{"compound": "MgNiF6", "space_group": "Fm-3m", "method": "r2SCAN meta-GGA", "ρ [g/cm³]": 3.13, "E_compound − E_competing phases [meV/atom]": 53, "crystal binding energy relative to isolated atoms [eV atom⁻¹]": 3.90}
{"compound": "Li₄UO₅", "space_group": "I4/m, #87", "system": "O self-interstitial (Oᵢ), in the growth that favours it most", "method": "r2SCAN with HSE06 band edges", "formation energy (charge +1, Fermi level at VBM) [eV]": 1.60, "formation energy (charge 0, Fermi level at VBM) [eV]": 2.37, "formation energy (charge -1, Fermi level at VBM) [eV]": 5.60, "formation energy (charge -2, Fermi level at VBM) [eV]": 8.44}
{"compound": "LaNb₂Ru₃", "space_group": "P4/mmm, #123", "system": "+1.6% biaxial strain in the (100) plane", "method": "GGA-PBEsol", "lowest q = 0 optical phonon frequency ν_opt (minus sign if imaginary) [cm⁻¹]": 55.21}
{"compound": "CoGa2F9", "space_group": "C2/m", "method": "r2SCAN+U", "electron density-of-states effective mass [m₀]": 34, "effective density of states at the conduction band edge at room temperature [per cm³]": 5e+21, "gap to the next-higher conduction band in the same spin channel [eV]": 0.00, "hole eff. mass [m₀]": 9.2, "hole DOS effective mass [m₀]": 13, "effective density of states in the valence band at room temperature [per cm³]": 1.2e+21}